Ca₂ZnAl (space group P4/mmm, no. 123) was studied in r²SCAN, where its magnitude of CQ(Zn) equals 2.80 MHz, its highest-frequency Zn NQR line equals 0.839 MHz, its EFG Vzz (Al) equals 1.15 ×10²¹ V/m², its EFG asymmetry parameter η at the Al site equals 0.00, its magnitude of CQ(Al) equals 4.06 MHz and its highest-frequency Al NQR line equals 1.22 MHz.

Within r²SCAN+rVV10, Ag₂IF·H₂O (space group P2₁, no. 4) is found to have a magnitude of CQ(I) of 410 MHz, a highest-frequency I NQR line of 115 MHz, an EFG Vzz (F) of 1.37 ×10²¹ V/m² and an EFG asymmetry parameter η at the F site of 0.79.

Within r²SCAN, PdAu6Zn (space group I4/mmm) is found to have a magnitude of CQ(Zn) of 0.564 MHz and a highest-frequency Zn NQR line of 0.169 MHz.

SrIrPdSi2 (space group I-4m2) was studied in r²SCAN, where its magnitude of CQ(Pd) equals 47.4 MHz, its highest-frequency Pd NQR line equals 14.2 MHz, its EFG Vzz (Si) equals -2.04 ×10²¹ V/m² and its EFG asymmetry parameter η at the Si site equals 0.62.

Within r²SCAN, TaNb₄Zn (space group P4/mmm, no. 123) is found to have a magnitude of CQ(Zn) of 3.44 MHz and a highest-frequency Zn NQR line of 1.03 MHz.

C₁₅H₁₆N₂OS (space group P2₁, no. 4) was studied in r²SCAN+rVV10, where its magnitude of CQ(S) equals 34.0 MHz and its highest-frequency S NQR line equals 18.7 MHz.

TiCoPd₂ (space group P4/mmm, no. 123) was studied in r²SCAN, where its magnitude of CQ(Co) equals 11.8 MHz, its highest-frequency Co NQR line equals 2.53 MHz, its EFG Vzz (Pd) equals -4.95 ×10²¹ V/m², its EFG asymmetry parameter η at the Pd site equals 0.38, its magnitude of CQ(Pd) equals 79.1 MHz and its highest-frequency Pd NQR line equals 23.1 MHz.

ErNiGe (space group Pnma, no. 62) was studied in r²SCAN, where its magnitude of CQ(Ge) equals 31.4 MHz and its highest-frequency Ge NQR line equals 5.21 MHz.